{"compound": "Li2SrCrN3", "space_group": "Pbca", "method": "r2SCAN", "unit cell volume (Z = 8) [Å³]": 697.2, "volume per atom [Å³]": 12.45}
{"compound": "NaCaN", "space_group": "P4/nmm, no. 129", "method": "r2SCAN", "volume of the conventional unit cell [Å³]": 89.52, "number of formula units Z": 2}
{"compound": "RhAu₂Zn₃", "space_group": "P4/mmm, no. 123", "method": "HSE06", "cell volume V [Å³]": 90.39, "number of formula units Z": 1}
{"compound": "SnHg2ZnTe4", "space_group": "P-4m2", "method": "PET-MAD-S 1.6+D3(BJ) (machine-learned potential)", "cell volume [Å³]": 282.7, "number of formula units Z": 1, "volume per atom [Å³]": 35.34}
{"compound": "KHf₂₀HTe₈", "space_group": "Pm, no. 6", "method": "r2SCAN", "unit cell volume [Å³]": 809.1, "number of atoms in the cell": 30}
{"compound": "C₂As₂Te₃", "space_group": "Pnma, no. 62", "method": "rVV10", "unit cell volume [Å³]": 844.7, "number of formula units Z": 4, "volume per atom [Å³]": 30.17}
{"compound": "Sc₄Nb₅C₄N₅", "space_group": "P6₃mc, no. 186", "method": "r2SCAN", "unit-cell volume (36 atoms) [Å³]": 403.2, "volume per atom [Å³]": 11.20}
{"compound": "VSiC₂", "space_group": "P3m1, no. 156", "method": "PBEsol", "cell volume [Å³]": 86.78, "number of atoms in the cell": 8}
{"compound": "ilmenite-type MnGeO3", "space_group": "R-3", "method": "r2SCAN", "unit cell volume (hexagonal axes, Z = 6) [Å³]": 313.2}
{"compound": "dolomite-type BaTi(BO₃)₂", "method": "r2SCAN+rVV10", "unit-cell volume (hexagonal axes, 30 atoms) [Å³]": 355.5, "volume per atom [Å³]": 11.85}
{"compound": "SrCaCuGe₂Si", "space_group": "Fmmm, no. 69", "method": "r2SCAN", "unit-cell volume [Å³]": 1070, "number of formula units Z": 8}
{"compound": "BaFeHfO4", "space_group": "I4mm", "method": "PET-OMat-S (machine-learned potential)", "volume of the conventional unit cell [Å³]": 198.7, "number of atoms in the cell": 14}
{"compound": "Sr₂RhAgN", "space_group": "P4/mmm, no. 123", "method": "HSE06", "cell volume [Å³]": 111.9, "number of formula units Z": 1, "volume per atom [Å³]": 22.39}
{"compound": "NaCuMnTe₂", "space_group": "P3m1, no. 156", "method": "BEEF-vdW", "unit cell volume (5 atoms) [Å³]": 132.4, "volume per atom [Å³]": 26.48}
{"compound": "CuAgBr₂", "space_group": "R3m, no. 160", "method": "PET-OMat-S (machine-learned potential)", "unit cell volume (hexagonal axes, Z = 3) [Å³]": 321.3}
{"compound": "Mn₁₄Ni₈Si₇", "space_group": "Fm3̄m, no. 225", "method": "r2SCAN+rVV10", "cell volume (Z = 4) [Å³]": 1447, "volume per atom [Å³]": 12.47}
{"compound": "MgO2", "space_group": "R-3m", "method": "PBEsol", "volume of the conventional unit cell (hexagonal axes) [Å³]": 90.38, "number of formula units Z": 3, "volume per atom [Å³]": 10.04}
{"compound": "LiTaOsSi", "space_group": "F4̄3m, no. 216", "method": "PBEsol", "unit cell volume [Å³]": 218.0, "number of formula units Z": 4}
{"compound": "Cd₄ZnSe₅", "space_group": "R3m, no. 160", "method": "r2SCAN+rVV10", "cell volume (hexagonal axes) [Å³]": 814.8, "number of formula units Z": 3}
{"compound": "ScZrNi₂", "space_group": "Cmmm, no. 65", "method": "r2SCAN", "cell volume (Z = 2) [Å³]": 127.8}
{"compound": "CsRbKP", "space_group": "F4̄3m, no. 216", "method": "r2SCAN", "unit cell volume [Å³]": 567.7, "number of formula units Z": 4, "volume per atom [Å³]": 35.48}
{"compound": "Ag₂AlGaCl₂Br₆", "space_group": "P1, no. 1", "method": "PBEsol", "cell volume [Å³]": 372.0, "number of atoms in the cell": 12}
{"compound": "zinc blende CdS", "space_group": "F4̄3m, no. 216", "method": "PET-OMat-S (machine-learned potential)", "unit cell volume [Å³]": 209.2, "number of formula units Z": 4}
{"compound": "TaVO₅", "space_group": "Pm, no. 6", "method": "MACE-MPA-0 (machine-learned potential)", "cell volume (Z = 1) [Å³]": 92.45, "volume per atom [Å³]": 13.21}